Crystal, Symmetry, System, Method, Remark, Result, observed
trigonal Sn2Cr7Ga2Zn2Ba2O22, No. 164, at 300 K, r2SCAN+U, -, median velocity of phonons carrying heat along the best-conducting direction 2.1 km/s; median lifetime of phonons carrying heat along the best-conducting direction 11 ps, -
γ-MnSe, -, -, Boltzmann equation in r2SCAN, without scattering by spins, "max-to-min anisotropy ratio of the phonon thermal conductivity at 300 K from r²SCAN BTE calculations 1.16; lowest directional κL at 300 K (r2SCAN, phonon BTE) 8.87 W m-1 K-1; average lattice thermal conductivity at 300 K (r2SCAN) 9.3 W m-1 K-1", -
orthorhombic neodymium cobalt silicide (NdCoSi2), No. 63, -, r²SCAN, -, electric field gradient (EFG) Vzz at cobalt nuclei 0.65 ×10²¹ V/m²; EFG asymmetry parameter η at the Co site 0.82; magnitude of CQ(Co) 6.57 MHz; Co NQR frequency ν_NQR (highest line) 1.31 MHz, -
cubic Co, No. 225, (110) facet, r²SCAN, -, E_vac − EF 4.55 eV, "Co (fcc, Fm-3m): work function = 5 eV"
triclinic CdN4H10S2O8, No. 2, -, r2SCAN+rVV10, -, band gap pressure coefficient 64.9 meV/GPa; calculated band-gap deformation potential dE_g/d ln V -2.59 eV; calculated volume deformation potential of the minimum direct band gap -4.33 eV; inverse volume compressibility 39.9 GPa, -
Lu6WO12, R-3, "Cl on O's site, site 18f at 0.03 0.18 0.89", HSE, -, charge-state transition level (+1/0) referenced to the VBM 3.40 eV; charge-state transition level (+1/0) under the CBM 0.92 eV, -
NbMnAl, P63/mmc, -, MACE-MPA-0 (machine-learned potential), -, bulk modulus B0 131 GPa, -
cubic YIr2 (111) deposited on pyrite-type RuTe2 (111), -, -, r2SCAN+rVV10, -, shortest distance across the interface 2.70 Å; dipole potential step across the interface -1.40 eV, -